Calculated properties

1. BaAuSn3 [I4mm, no. 107]: r2SCAN meta-GGA perceptual lightness L* 81, CIE 1976 a* coordinate 0.00, CIELAB yellow-blue coordinate b* 0.00, CIELAB chroma C* 1
2. Ti2GaN [R3m, no. 160]: r2SCAN meta-GGA perceptual lightness L* 75, CIE 1976 a* coordinate 0.00, CIELAB yellow-blue coordinate b* -1, CIELAB chroma C* 1
3. CaLa2Cu4Si4 [Immm, no. 71]: r2SCAN meta-GGA perceptual lightness L* 72, CIE 1976 a* coordinate 4, CIELAB yellow-blue coordinate b* 3, CIELAB chroma C* 5
4. Sr2Pd7ZnP3 [I-4m2, no. 119]: r2SCAN meta-GGA perceptual lightness L* 76, CIE 1976 a* coordinate -1, CIELAB yellow-blue coordinate b* 4, CIELAB chroma C* 4
5. Ba2PdAl4Si3 [P-4m2, no. 115]: r2SCAN meta-GGA perceptual lightness L* 75, CIE 1976 a* coordinate 2, CIELAB yellow-blue coordinate b* -5, CIELAB chroma C* 5
6. Fe2Zn [P-3m1]: r2SCAN meta-GGA perceptual lightness L* 77, CIE 1976 a* coordinate 1, CIELAB yellow-blue coordinate b* -2, CIELAB chroma C* 2
7. double perovskite Sr2NiReO6: r²SCAN+U perceptual lightness L* 49, CIE 1976 a* coordinate -2, CIELAB yellow-blue coordinate b* -4, CIELAB chroma C* 4
8. Ca3PdPt2 [Cmmm, no. 65]: r2SCAN meta-GGA perceptual lightness L* 86, CIE 1976 a* coordinate 1, CIELAB yellow-blue coordinate b* 10, CIELAB chroma C* 10
9. Y4PtSe2S [P2/m, no. 10]: r2SCAN meta-GGA perceptual lightness L* 58, CIE 1976 a* coordinate -2, CIELAB yellow-blue coordinate b* 2, CIELAB chroma C* 2
10. Ru5PtAl6 [Immm, no. 71]: r2SCAN meta-GGA perceptual lightness L* 64, CIE 1976 a* coordinate 0.00, CIELAB yellow-blue coordinate b* -8, CIELAB chroma C* 8
11. La2YBi3 [I4/mmm, no. 139]: r²SCAN+rVV10 perceptual lightness L* 69, CIE 1976 a* coordinate 0.00, CIELAB yellow-blue coordinate b* -1, CIELAB chroma C* 1
12. BaPt2SnBi [P21/m, no. 11]: r²SCAN+rVV10 perceptual lightness L* 78, CIE 1976 a* coordinate -1, CIELAB yellow-blue coordinate b* 13, CIELAB chroma C* 13